Calculated properties

compound	space group	theory	result
AgCrZrSe4	P2/m	PBE	conventional cell volume (7 atoms) 164.7 Å³
Al₈Fe₄Th	#139	r2SCAN	volume of the unit cell 390.3 Å³; number of atoms in the cell 26; volume per atom 15.01 Å³
AlRu₄Ti₅	#123	HSE06	cell volume V 145.3 Å³; number of formula units Z 1
tetragonal silicon(IV) sulfide	#122	PET-OMAD-S+D3(BJ) (machine-learned potential)	unit cell volume 242.6 Å³; number of atoms in the cell 12